Computed values

With PBEsol+DMFT, we obtain for TiCrMn [I4mm] an electronic heat capacity coefficient γ of 4.773 mJ/(mol K²).
Calculations on Mn4Fe3Al [Immm] with r²SCAN yield an energy above hull of 42 meV/atom, a cohesive energy of 3.87 eV/atom, a states at Fermi level of 0.53 per eV per atom, an unenhanced Sommerfeld coefficient of 10.00 mJ/(mol K²) and a density of 6.75 g/cm³.
Calculations on a (001) slab of florenskyite (TiFeP) (film 13.4 angstroms in thickness) with PBEsol+DMFT yield an electronic heat capacity coefficient γ of 16.110 mJ/(mol K²).
With PBEsol+DMFT, we obtain for ZrIr2Co [C2/m] an electronic heat capacity coefficient γ of 11.888 mJ/(mol K²).